Calculated properties

CrFe14Ga in Cmmm / r2SCAN meta-GGA / ρλ product along the least favorable axis 18.0 ×10⁻¹⁶ Ω m² / current spin polarization 58 %
Bi14Mo5O36 in C2, Pb replacing Bi, 4c site (0.24, 0.0, 0.81), most favorable growth conditions for this defect / r2SCAN with HSE06 band edges / formation energy (E_F = E_g/2) 0.35 eV